Calculated properties

Calculations on the NiYGe2(010) surface (space group No. 63) with r2SCAN (remark: on (010), next to Ge and Y) yield a barrier to splitting gaseous H2 in r2SCAN of 0.35 eV, a barrier to splitting adsorbed H2 in r2SCAN of 0.50 eV, a transition-state energy for splitting H2 in r2SCAN of 0.35 eV and an energy of H2's fragments side by side in r2SCAN of -0.21 eV.
With PET-OMat-S (machine-learned potential), we obtain for TiHf3C2Si2 (space group No. 156) a lowest optical phonon at the zone centre (negative if imaginary) of 66.55 cm⁻¹.
With r2SCAN, we obtain for Al3CuLa3 (space group No. 12) an interband ε2 (0.5 eV) of 75, an interband ε2 (0.75 eV) of 49, an interband ε2 (1 eV) of 35, an interband ε2 (1.25 eV) of 30, an interband ε2 (1.5 eV) of 29 and an interband ε2 (2 eV) of 24.
With r2SCAN with HSE06's shift, we obtain for a-Ge0.31As0.38Se0.31 (remark: a learned potential made the glass) a refractive index at 1550 nm of 3.808.
With SevenNet-0 (machine-learned potential), we obtain for LaZn3Ca2 (space group No. 123) a lowest optical phonon at the zone centre (negative if imaginary) of 54.47 cm⁻¹.
Calculations on amorphous Pb24.4Ba19.5Bi4.9O51.2 with r2SCAN+rVV10 (remark: a learned potential made the glass) yield a Cahill-Pohl minimum thermal conductivity at 300 K of 0.33 W/(m K), a Cahill-Pohl minimum thermal conductivity at high temperature of 0.34 W/(m K), a longitudinal speed of sound of 2.38 km/s and a transverse speed of sound of 1.28 km/s.
Calculations on the rock-salt gadolinium monobismuthide(001) surface (15.7 Å thick) with SOGGA yield a work function of 3.95 eV.
Calculations on Pb2BeMgP2As2 (space group No. 1) with PBEsol yield a formation energy of -0.03 eV per atom.
Calculations on LaAuZnGa2 (space group I-4m2) with r2SCAN yield a shear modulus of 42.4 GPa, a Young's modulus of 110 GPa, a Poisson ratio of 0.30, a density of 8.91 g/cm³, a hydrostatic bulk modulus of 90.5 GPa and a universal anisotropy index of 0.23.
With r2SCAN, we obtain for thallous nitrite (TlNO2) (space group No. 152) (remark: signs depend on the cell's orientation) a piezoelectric stress coefficient (e11) of -0.14 C/m² and a piezoelectric stress coefficient (e14) of 0.06 C/m².
Calculations on Al16Fe7Zr6 (space group No. 225) with r2SCAN yield an elastic constant (C11) of 193 GPa, an elastic constant (C12) of 86.5 GPa and an elastic constant (C44) of 109 GPa.
Calculations on the Ge_Al–Ge_Al pair in aluminium nitride (AlN) with PBE0 (remark: the host may rearrange around Ge_Al–Ge_Al(-2)) yield a transition level above valence band (0/-2) of 5.46 eV.